First-principles data

We ran r²SCAN+D3(BJ) on La2Te2S in R-3m and found that its conventional cell volume (hexagonal axes, Z = 3) is 531.0 Å³.
We ran MACE-MPA-0 (machine-learned potential) on C49 hafnium disilicide and found that its unit cell volume (Z = 4) is 193.4 Å³.
We ran PBE on hexagonal NbFe<sub>6</sub>Ge<sub>6</sub> in No. 191 and found that its conventional cell volume is 177.5 Å³ and its number of atoms in the cell is 13.
When cubic Dy<sub>3</sub>Sb<sub>5</sub>O<sub>12</sub> in No. 217 is calculated with r2SCAN, the volume of the unit cell (80 atoms) is 1250 Å³.
When monoclinic La<sub>3</sub>YSc<sub>4</sub>O<sub>12</sub> in No. 6 is calculated with r2SCAN, the unit-cell volume (20 atoms) is 261.4 Å³.
We ran r2SCAN on PuGe2 in I41/amd and found that its volume of the conventional unit cell (Z = 4) is 262.3 Å³.
We ran r2SCAN on K4P2O6·4H2O in Cc and found that its cell volume V (Z = 4) is 1164 Å³.
We ran PBE on tetragonal LiCuIn<sub>2</sub>Te<sub>4</sub> in No. 82 and found that its volume of the conventional unit cell is 520.3 Å³, its number of atoms in the cell is 16 and its volume per atom is 32.52 Å³.
When rhombohedral MgTiN<sub>2</sub> in No. 166 is calculated with PBEsol, the cell volume (hexagonal axes) is 116.1 Å³ and the number of formula units Z is 3.
We ran rSCAN on TaNbZnNi in P4mm and found that its unit cell volume is 59.92 Å³, its number of formula units Z is 1 and its volume per atom is 14.98 Å³.
We ran r²SCAN+D3(BJ)-ATM on CsAuF6 in R-3 and found that its cell volume (hexagonal axes, 24 atoms) is 418.1 Å³.
We ran HISS on Sr2AlNbO6 in Fm-3m and found that its volume of the unit cell (40 atoms) is 463.8 Å³.